{"formula": "tetragonal CuNaSeF", "sg": "P4/nmm", "xc": "r2SCAN+rVV10", "energy width ΔE of the transparent range above the lowest plasmon resonance [eV]": 0.16, "energy width of the hyperbolic regime [eV]": 0.77, "chroma C*": 24, "L*": 60, "color coordinate a*": 2, "b*": 24}